Simulation summary

Task: estimate the DFT (r2SCAN) result for Au₂AgBa (space group R3̄m) (remark: metallic, and in good metals electrons carry most of the heat).
Answer: bulk over shear modulus 2.59, longitudinal sound speed 2.89 km/s, transverse sound speed 1.46 km/s, mean sound speed 1.64 km/s, Debye temperature 163 K and minimum lattice thermal conductivity 0.36 W/(m K)

Q: What does DFT (r2SCAN) give for ZnAg₂Pt (space group P4/mmm) (remark: metallic, and in good metals electrons carry most of the heat)?
A: The bulk over shear modulus is 3.03, the longitudinal sound speed is 4.06 km/s, the transverse sound speed is 1.94 km/s, the mean sound speed is 2.19 km/s, the Debye temperature is 260 K and the minimum lattice thermal conductivity is 0.71 W/(m K).